Computed values

Co3Tb2Si5 (space group No. 72)
functional: r²SCAN
Curie point with 4f moments omitted: 116 K
TMF (4f moments excluded): 221 K
Curie–Weiss temperature excluding 4f moments: 221 K
width of the magnon spectrum: 324 meV